compound  space group  theory  remark  result
rock-salt TaC  Fm-3m  DFT-r2SCAN  -  conventional cell volume (Z = 4) 88.94 Å³
Cd3MgSeSTe2  Cm, No. 8  PET-OMat-S (machine-learned potential)  -  conventional cell volume 497.6 Å³; number of formula units Z 2
InHg2CsSe4  I222, No. 23  DFT-PBEsol  -  unit-cell volume 526.7 Å³; number of atoms in the cell 16
Ta4Ti3HfGe4  I4mm, No. 107  DFT-PBEsol  -  conventional cell volume 408.6 Å³; number of formula units Z 2; volume per atom 17.03 Å³
Ni8Sr3B8  P-1, No. 2  DFT-r2SCAN  -  cell volume 256.7 Å³; number of formula units Z 1
WUO6  R-3, No. 148  DFT-r2SCAN  -  unit cell volume (hexagonal axes, Z = 3) 356.6 Å³
GaMnTi  Imma, No. 74  DFT-r2SCAN  -  unit cell volume (12 atoms) 179.6 Å³
La2BiAlO6  P4/mmm  MACE-MPA-0 (machine-learned potential)  -  cell volume V 140.1 Å³; number of formula units Z 1
BaN6 (barium diazide)  Fddd, No. 70  DFT-PBEsol  -  unit cell volume 944.4 Å³; number of atoms in the cell 56
Pt3YGe  P4mm, No. 99  HSE12s  -  unit cell volume 92.43 Å³; number of atoms in the cell 5
InRbH2  Pnma, No. 62  DFT-r2SCAN  -  cell volume 380.2 Å³; number of atoms in the cell 16
Cd2Zn2S3Te  R3m  SevenNet-l3i5 (machine-learned potential)  -  volume of the conventional unit cell (hexagonal axes) 605.0 Å³; number of formula units Z 3
CoPdCaSb2  P-4m2, No. 115  PET-OMat-S (machine-learned potential)  -  unit-cell volume 110.1 Å³; number of atoms in the cell 5
Ag3Al5  Amm2  DFT-r2SCAN  -  unit cell volume (Z = 2) 262.2 Å³
CdSiAsP  Cc  DFT-r2SCAN  -  unit cell volume 359.8 Å³; number of atoms in the cell 16
TiSn(PO4)2  P21/m  DFT-r2SCAN  -  volume of the unit cell (24 atoms) 322.6 Å³; volume per atom 13.44 Å³
AlGa3P2Sb2  Amm2, No. 38  DFT-PBE  -  unit cell volume 402.5 Å³; number of atoms in the cell 16
Al2Ni  P-3m1, No. 164  MEAM (force field)  -  volume of the unit cell (Z = 1) 42.20 Å³
Sn5Si3  P3m1, No. 156  PET-OMAD-S (machine-learned potential)  -  volume of the conventional unit cell (8 atoms) 229.3 Å³
CuGaO2 (copper(I) gallium oxide)  R3m, No. 160  DFT-PBE  -  conventional cell volume (hexagonal axes) 150.6 Å³; number of formula units Z 3; volume per atom 12.55 Å³
HfTiZr4Sn4  P4/m  DFT-HSE06  -  unit cell volume 220.0 Å³; number of atoms in the cell 10; volume per atom 22.00 Å³
Ti8Ir2Ga  C2/m  DFT-PBEsol  -  volume of the unit cell (22 atoms) 339.2 Å³
Sc2In2O  R-3m  MACE-MPA-0 (machine-learned potential)  -  unit-cell volume (hexagonal axes) 285.0 Å³; number of formula units Z 3
Pb7Fe7F34  C2/m, No. 12  LDA+U  not the ground state  cell volume V (96 atoms) 1251 Å³
Ni3Co3Cu2  P4mm, No. 99  MACE-MPA-0 (machine-learned potential)  -  volume of the unit cell 89.62 Å³; number of atoms in the cell 8
MnNi2Te3  P6_3/mmc, No. 194  DFT-r2SCAN  -  cell volume 248.2 Å³; number of atoms in the cell 12; volume per atom 20.68 Å³
TbIG (TbIG)  -  PBE0  -  conventional cell volume (160 atoms) 1904 Å³
AlFe7  Fm-3m, No. 225  DFT-PBEsol  -  conventional cell volume 363.0 Å³; number of atoms in the cell 32; volume per atom 11.34 Å³
Hf2SrCaO6  Amm2, No. 38  DFT-PBEsol  -  conventional cell volume 263.7 Å³; number of formula units Z 2; volume per atom 13.18 Å³
TiCu3S4  P-43m  DFT-HSE06  -  cell volume 170.3 Å³; number of atoms in the cell 8; volume per atom 21.29 Å³
W4HfTe8  F-43m, No. 216  r2SCAN+rVV10  -  cell volume 1362 Å³; number of atoms in the cell 52
InAl5N6  C2/m, No. 12  DFT-PBEsol  -  cell volume V 217.4 Å³; number of formula units Z 2; volume per atom 9.057 Å³